DFT results

BrPaSSe (space group P3m1) by HSE06 → calculated band gap 2.13 eV
BaTe<sub>4</sub>Y<sub>2</sub> (space group Pnma), start: r²SCAN by G₀W₀@r²SCAN → least direct gap by G0W0 from r2SCAN 1.97 eV, excess of the least direct gap over the band gap by G0W0 from r2SCAN 0.00 eV
beta-MoGe2 (space group I4/mmm) by r2SCAN → width of hyperbolic range 0.00 eV, mean interband ε2 from 800 to 2500 nm 5.6
CaI<sub>6</sub>K<sub>2</sub>Pb (space group Fm-3m) by SCAN → median energy of the optical transitions 5.813 eV